First-principles data

With r2SCAN meta-GGA, we obtain for YNi2Si3 (I4/mmm) a nearest-neighbour Ni–Si distance of 2.26 Å and a nearest-neighbour Y–Si distance of 2.97 Å.
With r2SCAN meta-GGA, we obtain for a (101)-oriented surface of YbMn4Al8 intermetallic (I4/mmm) (a half layer of Al termination above YbMn2Al2) an E_vac − E_F of 3.96 eV.
Calculations on the (11-20) surface of La2RuAlO6 (R-3) (8.3 Å film) with r2SCAN+D3(BJ)-ATM yield a net spin moment of 0.10 μB/atom.
Calculations on the cesium silver telluride CsAgTe (R3m) with r2SCAN+rVV10 yield a net spin moment of 0.00 μB/atom.
With r2SCAN+rVV10 shifted to the HSE06 gap, we obtain for C14H20O3 (P-1) an index of refraction at 589 nm along a principal axis tilted 33° from b of 1.59, a n (λ = 589 nm, E at 42° to a) of 1.62 and a principal refractive index at 589 nm (axis inclined 37° to c) of 1.70.
With r2SCAN+rVV10, we obtain for the calcium aluminum arsenide CaAlAs (P4/nmm) a D_calc of 3.17 g/cm³, a cohesive energy of 3.76 eV per atom and a N(E_F) of 0.254 per eV per atom.
With r2SCAN+rVV10 with HSE06 band edges, we obtain for P vacancy in Zn2P2S6 (C2/m) an emission FWHM at 300 K for hole capture in charge state -3 of 0.28 eV.
Calculations on C2H8FN4O4P (Cc) with r2SCAN+rVV10 yield an electron density-of-states effective mass of 13 m0, an electron effective density of states (Nc) at 300 K of 1.1e+21 cm^-3, an energy separation to the next conduction band of 0.00 eV, a valence-band hole effective mass of 14 m0, a density-of-states mass m_d* for holes of 20 m0 and an effective density of states for holes at T = 300 K of 2.2e+21 cm^-3.
Calculations on Sr8Mg2Ag intermetallic (C2/m) with r2SCAN meta-GGA yield an EFG V_zz (Mg) of -0.48 ×10²¹ V/m², an asymmetry parameter of the electric field gradient at Mg of 0.33, an abs(C_Q) for Mg of 2.30 MHz, a frequency of the uppermost Mg NQR line of 0.676 MHz, an EFG V_zz (Ag) of 3.87 ×10²¹ V/m² and an asymmetry parameter of the electric field gradient at Ag of 0.65.
Calculations on the calcium magnesium silver nitride Ca2MgAgN (P4/mmm) with r2SCAN meta-GGA yield an abs(C_Q) for Mg of 23.0 MHz, a frequency of the uppermost Mg NQR line of 6.91 MHz, an EFG V_zz (Ag) of 2.95 ×10²¹ V/m², an asymmetry parameter of the electric field gradient at Ag of 0.00, an EFG V_zz (N) of 3.46 ×10²¹ V/m² and an asymmetry parameter of the electric field gradient at N of 0.00.
With r2SCAN meta-GGA, we obtain for a (001)-oriented surface of Mn3Pr2Sb4S12 (P-1) (Sb (out of SbS) termination above S, S, S, Sb, Pr, S, S, Mn, S, S, Pr, Sb, S, S, S, Mn, SbS and SbS, from the bulk band edges) (remark: 4f levels left out) a surface electron affinity (EA) of 3.04 eV.
Calculations on TaCo intermetallic (Pm-3m) (ε_biax = -3% in the (001) plane) with EAM (force field) (remark: not the ground state) yield a total energy per atom referenced to zero strain of -5.443 meV atom⁻¹ and an average of the two in-plane principal stresses (tension taken as positive) of 1.687 GPa.
With r2SCAN+rVV10, we obtain for PtAlCrSe4 (Imma) a net spin moment of 0.00 μB/atom.
With r2SCAN meta-GGA, we obtain for calcium pyroborate (P2_1/c) a frequency of the highest polar LO mode of 1503 cm⁻¹.
With r2SCAN+rVV10 shifted to the HSE06 gap, we obtain for the thallium lanthanum neptunium sulfide Tl3LaNp2S6 (C2/m) a calculated absorption onset energy minus bandgap of 0.07 eV, an E_onset (direct absorption, α = 10/μm) of 2.36 eV, an absorption coefficient at 589 nm from direct transitions of 0.00 per μm and a limiting efficiency of a 0.5-micrometre-thick solar cell based on the direct absorption spectrum of 16.0 %.
With r2SCAN meta-GGA, we obtain for the yttrium sulfide Y3S4 (Cmmm) a CIE 1976 lightness of 38, an a* value of 0.00, a b* value of -12 and a C*_ab of 12.